HfIrTi (Imma) by DFT-PBEsol -> conventional cell volume (12 atoms) 201.4 Å³
Al<sub>6</sub>ScY (P-6m2) by DFT-r2SCAN -> unit-cell volume (Z = 1) 147.9 Å³
rock-salt MgSe by DFT-PBEsol -> unit cell volume 161.7 Å³, number of formula units Z 4
CaCoGe<sub>2</sub>Mn (I-4m2) by DFT-PBEsol -> volume of the conventional unit cell (10 atoms) 161.8 Å³, volume per atom 16.18 Å³
AlGaP<sub>2</sub> (P3m1) by DFT-r2SCAN -> cell volume 163.3 Å³, number of formula units Z 2
IIn (P6<sub>3</sub>/mmc) by HSE06+D3 -> unit cell volume (Z = 2) 156.7 Å³
Al<sub>2</sub>CuIr (P6<sub>3</sub>mc) by HSE12s -> unit cell volume 116.6 Å³, number of atoms in the cell 8
As<sub>2</sub>CsNa<sub>5</sub> (Immm) by DFT-HSE06 -> unit cell volume 529.6 Å³, number of formula units Z 2
GaAl2PAs2 (C2/m) by MACE-MPA-0 (machine-learned potential) -> cell volume (12 atoms) 214.2 Å³
AsLi<sub>3</sub>Se<sub>3</sub> (R3m) by HSEsol -> conventional cell volume (hexagonal axes, Z = 3) 442.5 Å³, volume per atom 21.07 Å³
CuAu-ordered GaInSb<sub>2</sub> by PET-OMat-S (machine-learned potential) -> volume of the unit cell 132.9 Å³, number of formula units Z 1, volume per atom 33.22 Å³
Co<sub>5</sub>Ga<sub>6</sub>Mn (Immm) by DFT-r2SCAN -> unit-cell volume 289.6 Å³, number of formula units Z 2